{"compound": "KAuCdS2", "space_group": "P2/c, no. 13", "method": "DFT-HSE06", "unit cell volume [Å³]": 271.1, "number of formula units Z": 2}
{"compound": "SrPtGe2As", "space_group": "I4mm, no. 107", "method": "DFT-r2SCAN", "unit cell volume [Å³]": 208.6, "number of atoms in the cell": 10}
{"compound": "TiTa2NbO8", "space_group": "Cmmm, no. 65", "method": "PET-OMat-S (machine-learned potential)", "unit cell volume [Å³]": 284.2, "number of formula units Z": 2}
{"compound": "NiAl6", "space_group": "P-1, no. 2", "method": "DFT-r2SCAN", "unit cell volume [Å³]": 106.1, "number of atoms in the cell": 7}
{"compound": "LaAgOTe", "space_group": "P3m1, no. 156", "method": "r²SCAN+D3(BJ)-ATM", "unit cell volume (4 atoms) [Å³]": 102.9}
{"compound": "Ca2NiIrN2", "space_group": "Pmmm, no. 47", "method": "DFT-r2SCAN", "unit cell volume [Å³]": 93.60, "number of formula units Z": 1}
{"compound": "GaBAs2", "space_group": "P-4m2, no. 115", "method": "optB88-vdW", "unit cell volume (4 atoms) [Å³]": 75.72, "volume per atom [Å³]": 18.93}
{"compound": "Ir3Te2Se6", "space_group": "R-3", "method": "DFT-r2SCAN", "unit cell volume (hexagonal axes) [Å³]": 714.1, "number of atoms in the cell": 33, "volume per atom [Å³]": 21.64}